Simulation summary

Task: estimate the r2SCAN result for Mg3Y2Co2 (C2/m).
Answer: smallest first-neighbour distance of yttrium 2.893 angstrom and distance from Y to its farthest first-shell neighbor 3.656 angstrom